We ran r2SCAN+U on trigonal Cs<sub>3</sub>BaMn<sub>2</sub>F<sub>9</sub> [P-3m1] and found that its E<sub>hull</sub> is 33 meV per atom and its density is 4.81 g cm⁻³.
When SrZnNpO5 [C2/c] is calculated with r2SCAN+U, the E<sub>hull</sub> is 56 meV per atom and the density is 6.39 g cm⁻³.